Crystal	Symmetry	Functional	Result
La2Co2S5	No. 55	r2SCAN+rVV10	cell volume V 377.8 Å³; number of atoms in the cell 18
Pd3CdPbS2	No. 166	DFT-r2SCAN	volume of the unit cell (hexagonal axes) 416.6 Å³; number of formula units Z 3